r2SCAN+rVV10 run on Tc2Al3 in P-3m1 finished: calculated density = 5.61 g/cm³, energy above the convex hull of competing phases = 348 meV atom⁻¹, crystal binding energy relative to isolated atoms = 5.05 eV per atom, density of states at the Fermi level = 0.78 per eV per atom; vs experimental value: density = 6.022 g/cm³ (X-ray)
r2SCAN run on SrNb3O6 in P-62m finished: calculated density = 5.43 g/cm³, energy above the convex hull of competing phases = 11 meV atom⁻¹, crystal binding energy relative to isolated atoms = 6.68 eV per atom, density of states at the Fermi level = 0.17 per eV per atom
r2SCAN+rVV10 run on K2Au2ZrTe4 in C222 finished: calculated density = 6.19 g/cm³, energy above the convex hull of competing phases = 22 meV atom⁻¹, crystal binding energy relative to isolated atoms = 3.66 eV per atom
r2SCAN run on CsCl-type HfPt finished: calculated density = 17.03 g/cm³, crystal binding energy relative to isolated atoms = 7.03 eV per atom, density of states at the Fermi level = 0.71 per eV per atom
r2SCAN run on BaZnO2 in Pnma finished: calculated density = 6.15 g/cm³, crystal binding energy relative to isolated atoms = 4.50 eV per atom
r2SCAN run on TiTc2Al in Fm-3m finished: calculated density = 7.83 g/cm³, crystal binding energy relative to isolated atoms = 5.61 eV per atom, density of states at the Fermi level = 1.188 per eV per atom
r2SCAN run on BaPtSn3 in I4mm finished: calculated density = 8.42 g/cm³, energy above the convex hull of competing phases = -64 meV atom⁻¹, crystal binding energy relative to isolated atoms = 4.23 eV per atom, density of states at the Fermi level = 0.34 per eV per atom
r2SCAN+rVV10 run on rock-salt PbSe finished: calculated density = 8.21 g/cm³, energy above the convex hull of competing phases = -357 meV atom⁻¹, crystal binding energy relative to isolated atoms = 3.57 eV per atom; vs experimental value: density = 8.1 g/cm³ (clausthalite, cubic, single crystal), cohesive energy = 523 kJ/mol, or 2.71 eV per atom (heats of formation)
PBE run on Gd2Mn2I in P6_3/mmc finished: calculated density = 7.57 g/cm³, energy above the convex hull of competing phases = 29 meV atom⁻¹, crystal binding energy relative to isolated atoms = 3.69 eV per atom, density of states at the Fermi level = 0.72 per eV per atom
r2SCAN run on Sr3Ca2SnS6 in P1 finished: calculated density = 3.51 g/cm³, energy above the convex hull of competing phases = 33 meV atom⁻¹, crystal binding energy relative to isolated atoms = 4.65 eV per atom
r2SCAN run on ThMnNi4 in Cmmm finished: calculated density = 9.99 g/cm³, energy above the convex hull of competing phases = -16 meV atom⁻¹, crystal binding energy relative to isolated atoms = 5.00 eV per atom, density of states at the Fermi level = 0.48 per eV per atom
r2SCAN+rVV10 run on Cu2CdTiSe4 in I-42m finished: calculated density = 5.46 g/cm³, energy above the convex hull of competing phases = 79 meV atom⁻¹, crystal binding energy relative to isolated atoms = 3.84 eV per atom
r2SCAN run on Lu2OCl4 in P4_2/nnm finished: calculated density = 5.23 g/cm³, energy above the convex hull of competing phases = 169 meV atom⁻¹, crystal binding energy relative to isolated atoms = 5.13 eV per atom
r2SCAN run on LiTl in Pm-3m finished: calculated density = 8.57 g/cm³, energy above the convex hull of competing phases = -27 meV atom⁻¹, crystal binding energy relative to isolated atoms = 2.08 eV per atom, density of states at the Fermi level = 0.33 per eV per atom
r2SCAN run on Mg3Au in Pmmn finished: calculated density = 5.93 g/cm³, energy above the convex hull of competing phases = 68 meV atom⁻¹, crystal binding energy relative to isolated atoms = 2.51 eV per atom, density of states at the Fermi level = 0.31 per eV per atom
PBE run on K2FeIO6 in Fm-3m finished: calculated density = 4.71 g/cm³, energy above the convex hull of competing phases = 197 meV atom⁻¹, crystal binding energy relative to isolated atoms = 3.62 eV per atom
r2SCAN run on K7Na3Cl10 in Cmmm finished: calculated density = 2.01 g/cm³, energy above the convex hull of competing phases = 36 meV atom⁻¹, crystal binding energy relative to isolated atoms = 3.27 eV per atom; vs experimental value: Na0.3K0.7Cl (alloy, Fm-3m): density = 2.0217 g/cm³ (X-ray density from lattice constant)
r2SCAN run on Ag2HgCl4 in P2_1/m finished: calculated density = 5.31 g/cm³, crystal binding energy relative to isolated atoms = 2.30 eV per atom
r2SCAN run on Pr2MgReO6 in P2_1/c finished: calculated density = 7.83 g/cm³
r2SCAN run on melilite-type Y2Be2SiO7 finished: calculated density = 4.42 g/cm³, energy above the convex hull of competing phases = -18 meV atom⁻¹, crystal binding energy relative to isolated atoms = 6.81 eV per atom; vs experimental value: density = 4280 kg/m³
r2SCAN+U run on MgMnCrO4 in C2/c finished: calculated density = 4.38 g/cm³, energy above the convex hull of competing phases = 10 meV atom⁻¹
r2SCAN run on K2MgBeP2 in Ibam finished: calculated density = 2.16 g/cm³, crystal binding energy relative to isolated atoms = 2.95 eV per atom
r2SCAN run on CsNaCu2Se2 in P-3m1 finished: calculated density = 5.10 g/cm³, crystal binding energy relative to isolated atoms = 3.19 eV per atom
PBEsol run on TaWN in P3m1 finished: calculated density = 16.59 g/cm³, average distance from each atom to its closest neighbor = 2.128 Å, unit cell dimension a = 3.044 Å, c lattice constant = 4.723 Å, mean distance between the tungsten site and the 3 closest atoms = 2.114 Å